DFT results

formula, symmetry, case, method, result
Ba₃HfSn₂O₉, #164, electrons as charge carriers, r²SCAN with spin–orbit coupling, Seebeck coefficient S at T = 300 K and doping concentration 1e+18 cm⁻³ -347 μV K⁻¹; Seebeck coefficient S at T = 300 K and doping concentration 1e+19 cm⁻³ -164 μV K⁻¹; Seebeck coefficient S at T = 300 K and doping concentration 1e+20 cm⁻³ -46 μV K⁻¹
Y₂NiCoO₆, #148, -, r²SCAN+U, shear elastic modulus 59.1 GPa; Young's modulus (Y) 160 GPa; lateral contraction ratio ν 0.35; ρ_calc 6.13 g/cc; incompressibility K 179 GPa; elastic anisotropy (universal index) 2.0
CoPd₅CuGaS₂, #119, "double counting: fixed, bands: pbesol, kelvin: 600", "PBEsol+DMFT at 600 K with a fixed double counting, paramagnetic", DMFT-calculated electronic gap of the paramagnet 0.0 eV; DMFT mass enhancement 1/Z 2.43; coefficient of the T-linear electronic heat capacity per formula unit in DMFT 37.5 mJ/(mol K²); largest long-lived local moment of the paramagnet along a single axis from dynamical mean-field theory 1.29 μB; largest equal-time local moment ⟨m_z²⟩^(1/2) from dynamical mean-field theory (DMFT) 1.75 μB
VIr₂Zn₂, #65, -, r2SCAN meta-GGA, total magnetic moment per atom 0.00 μ_B/atom